Formula; Space group; Method; Energy above hull [meV/atom]; Cohesive energy [eV/atom]; Density [g/cm³]; Formation energy with spin-orbit coupling [eV/atom]
LiBa2PtO6; Fm-3m; r2SCAN meta-GGA; 16; 4.64; 7.12; -1.820
CsLi2PuBr6; R3; r²SCAN+rVV10; 61; 3.51; 4.76; -1.834